Within HSE06 hybrid DFT, AgAuNiSr in R3m, no. 160 is found to have a unit-cell volume (hexagonal axes) of 275.6 Å³ and a number of atoms in the cell of 12.
ordered Zr0.8Ti0.2Ru in P4/mmm, no. 123 was studied in r2SCAN meta-GGA, where its volume of the conventional unit cell (10 atoms) equals 167.3 Å³.
Within r2SCAN0, CsCl-type RuTi is found to have a volume of the conventional unit cell of 28.44 Å³ and a number of atoms in the cell of 2.
Within r2SCAN meta-GGA, Th2ScSi2 in P4/mbm is found to have a unit cell volume (Z = 2) of 239.0 Å³.
Within r2SCAN meta-GGA, InMo3O9 in P6mm, no. 183 is found to have a unit cell volume (13 atoms) of 186.0 Å³.
Within r2SCAN meta-GGA, Zn2AgZr in Fm-3m, no. 225 is found to have a cell volume of 265.8 Å³ and a number of atoms in the cell of 16.
Within MACE-MPA-0 (machine-learned potential), ordered GeTe0.5Se0.5 in Pm, no. 6 is found to have a unit cell volume (4 atoms) of 104.6 Å³.
Within GGA-PBEsol, SnMgAs2 in R3m, no. 160 is found to have a conventional cell volume (hexagonal axes, 12 atoms) of 330.6 Å³ and a volume per atom of 27.55 Å³.